At the PBE+U level, Pd$_4$EuC$_4$ (space group P4$_2$/nmc) shows a volume of the unit cell of 232.6 Å³, a number of atoms in the cell of 18 and a volume per atom of 12.92 Å³.